First-principles data

HZO (HfZrO4) (Pc), W_Hf-Y_Zr pair, ordered arrangement of the alloy atoms
functional: hybrid DFT (HSE06)
binding energy (positive if they attract) (W_Hf(+2) + Y_Zr(-1) → W_Hf–Y_Zr(+1)): 0.50 eV
binding energy (positive if they attract) (W_Hf(+1) + Y_Zr(-1) → W_Hf–Y_Zr(0)): 0.37 eV
binding energy (positive if they attract) (W_Hf(0) + Y_Zr(-1) → W_Hf–Y_Zr(-1)): 0.11 eV
binding energy (positive if they attract) (W_Hf(-1) + Y_Zr(-1) → W_Hf–Y_Zr(-2)): -0.12 eV
binding energy (positive if they attract) (W_Hf(-2) + Y_Zr(-1) → W_Hf–Y_Zr(-3)): -0.13 eV

bixbyite indium(III) oxide, Ga_In-O_i pair
functional: hybrid DFT (HSE06)
binding energy (positive if they attract) (Fermi level at the host's own trapped hole's level): 0.49 eV
binding energy (positive if they attract) (Fermi level at mid-gap): 0.45 eV
binding energy (positive if they attract) (Fermi level at the conduction band's bottom): 0.18 eV
binding energy (positive if they attract) (between neutral defects): 0.45 eV

zinc blende gallium arsenide (F-43m), S_As-H_i pair
functional: DFT (r2SCAN)
binding energy (positive if they attract) (S_As(+1) + H_i(+1) → S_As–H_i(+2)): -0.35 eV
binding energy (positive if they attract) (S_As(+1) + H_i(-1) → S_As–H_i(0)): 0.82 eV

baddeleyite-type hafnia, In_Hf-Si_Hf pair
functional: PBE0
binding energy (positive if they attract) (In_Hf(-1) + Si_Hf(+1) → In_Hf–Si_Hf(0)): 0.77 eV
binding energy (positive if they attract) (In_Hf(-1) + Si_Hf(0) → In_Hf–Si_Hf(-1)): 0.35 eV

baddeleyite (zirconium dioxide), F_O-F_O pair
functional: DFT (r2SCAN)
binding energy (positive if they attract) (F_O(+1) + F_O(+1) → F_O–F_O(+2)): -0.18 eV